Calculated properties

At the r²SCAN+U level, GaVO3 [R-3] shows a magnetic moment of 0.00 μB per formula unit.
At the PBEsol level, CdNi2 [Pnma] shows a net moment of 0.18 μB/formula unit.
At the r2SCAN level, CsTa8B2Te8 [P4/m] shows a net moment per formula unit of 0.00 μB.
At the r²SCANh level, CsAlTiO4 [F-43m] shows a magnetic moment of 0.00 μB per formula unit.